DFT results

KScSiO4 (space group P63)
functional: SevenNet-l3i5 (machine-learned potential)
unit cell volume: 245.2 Å³
number of atoms in the cell: 14

HfTaN (space group P3m1)
functional: r2SCAN
cell volume (Z = 1): 42.78 Å³

clinopyroxene MgGeO3 (space group C2/c)
functional: PBE
unit-cell volume: 453.5 Å³
number of atoms in the cell: 40

NiTa2O6 (space group P42/mnm)
functional: MACE-MPA-0 (machine-learned potential)
unit cell volume (Z = 2): 210.5 Å³
volume per atom: 11.70 Å³

KAlTe2 (space group C2/c)
functional: r²SCAN+rVV10
unit cell volume: 2248 Å³
number of formula units Z: 16

BeZn2SeTe2 (space group P63mc)
functional: HSE06
cell volume: 297.5 Å³
number of atoms in the cell: 12
volume per atom: 24.80 Å³

TaNbC2 (space group R-3m)
functional: MACE-MPA-0 (machine-learned potential)
unit cell volume (hexagonal axes): 135.9 Å³
number of formula units Z: 3

NH4Y(C2O4)(SO4)·H2O (space group P21/c)
functional: r²SCAN+rVV10
conventional cell volume: 744.8 Å³
number of formula units Z: 4
volume per atom: 9.310 Å³

ZnSO4 (space group I-4)
functional: SevenNet-l3i5 (machine-learned potential)
unit cell volume: 191.2 Å³
number of formula units Z: 2

Ta4V3CrFe4 (space group P2/m)
functional: PBEsol
cell volume (12 atoms): 159.1 Å³

Ga4NP2As (space group Cm)
functional: PBEsol
volume of the conventional unit cell (Z = 2): 290.3 Å³

Li2HCl (space group R-3m)
functional: rev-vdW-DF2
volume of the unit cell (hexagonal axes): 157.9 Å³
number of formula units Z: 3

AgZn3InO5 (space group P1)
functional: MACE-MPA-0 (machine-learned potential)
unit cell volume (Z = 2): 280.4 Å³
volume per atom: 14.02 Å³

InGa3As4 (space group R3m)
functional: PBE
cell volume V (hexagonal axes): 604.3 Å³
number of formula units Z: 3

cubic perovskite LaAlO3
functional: PBEsol
cell volume V (5 atoms): 53.82 Å³

GeCl4 (space group C2/c)
functional: r²SCAN+D3(BJ)
cell volume V: 569.2 Å³
number of formula units Z: 4

Cd2SnSiN4 (space group I-4)
functional: PET-OMAD-S (machine-learned potential)
unit cell volume: 216.4 Å³
number of formula units Z: 2

K2MgSnTe4 (space group I-42m)
functional: HSE06
cell volume V (16 atoms): 560.6 Å³

Rb3ErO3 (space group C2/m)
functional: r2SCAN
unit cell volume (Z = 4): 658.6 Å³

Cr2SnF8 (space group P-1)
functional: r2SCAN
unit-cell volume: 310.4 Å³
number of atoms in the cell: 22

rocksalt LiBr (space group Fm-3m)
functional: PET-OMAD-S (machine-learned potential)
volume of the conventional unit cell (Z = 4): 158.4 Å³

Co5B2P (space group I4/mcm)
functional: r2SCAN
volume of the conventional unit cell: 292.2 Å³
number of atoms in the cell: 32

Ac2OH4 (space group R-3m)
functional: PBEsol
cell volume V (hexagonal axes, Z = 3): 283.0 Å³

Pb3SnSTe3 (space group R3m)
functional: PBEsol
conventional cell volume (hexagonal axes): 737.8 Å³
number of atoms in the cell: 24